Computed values

formula; symmetry; case; theory; result
MgCd2Te3; Cc; Cd on Mg's site, in the growth that favours it most; r²SCAN+rVV10 with HSE06 band edges; "formation energy (charge +2, Fermi level at VBM) 0.85 eV; formation energy (charge 0, Fermi level at VBM) -0.02 eV"
(100)-oriented alpha-niobium subcarbide surface; Pnma; -; r2SCAN; WF 3.35 eV
ordered KNa0.5Li0.5Se; P-4m2; -; WC; formation energy from the elements -1.25 eV per atom
Co2GaGe; P4/mmm; -; r²SCAN with spin–orbit coupling; orbital moment per Co atom (M ∥ a) 0.024 μ_B